Task: estimate the DFT-LDA result for polar orthorhombic hafnium dioxide (#29).
Answer: unit cell volume 127.8 Å³, number of atoms in the cell 12 and volume per atom 10.65 Å³

Q: What does PET-OMAD-S+D3(BJ) (machine-learned potential) give for Cd3HgS2Se2 (#8)?
A: The unit cell volume is 411.4 Å³, the number of atoms in the cell is 16 and the volume per atom is 25.72 Å³.

Task: estimate the HSE06 hybrid DFT result for SnGe2C4Si (#82).
Answer: unit cell volume 197.0 Å³ and number of atoms in the cell 16

Q: What does PET-OMAD-S (machine-learned potential) give for MoReS2Te2 (#44)?
A: The unit cell volume is 513.3 Å³ and the number of formula units Z is 4.

Task: estimate the r²SCAN+rVV10 result for Cs4Cd5PdS8 (#5).
Answer: unit cell volume (36 atoms) 1035 Å³ and volume per atom 28.74 Å³

Q: What does DFT (PBEsol) give for Hf3BC3 (#123)?
A: The unit cell volume (Z = 1) is 81.54 Å³.

Task: estimate the r²SCAN+U result for Dy2MnPdO6 (#14).
Answer: unit cell volume (20 atoms) 229.0 Å³

Task: estimate the r²SCAN+rVV10 result for Lu2C2IBr (Cm).
Answer: unit cell volume (12 atoms) 257.5 Å³

Q: What does SevenNet-0 (machine-learned potential) give for chalcopyrite AgInSe2 (I-42d)?
A: The unit cell volume is 465.5 Å³ and the number of atoms in the cell is 16.

Q: What does r²SCAN+rVV10 give for Cd(SH)Br (#186)?
A: The unit cell volume is 172.6 Å³ and the number of atoms in the cell is 8.

Task: estimate the DFT (PBEsol) result for Ti3MoCo2Si3 (Amm2).
Answer: unit cell volume 239.1 Å³ and number of formula units Z 2

Task: estimate the r2SCAN meta-GGA result for TaWFe4 (#164).
Answer: unit cell volume 158.4 Å³ and number of atoms in the cell 12